Computed values

At the HSE06 level, Mg on Hf's site next to Si on Hf's site in HfO2 in Pca21 (remark: the host may rearrange around Mg_Hf–Si_Hf(0); the host may rearrange around Mg_Hf(0)) shows a binding energy (positive if they attract) (between neutral defects) of 1.66 eV.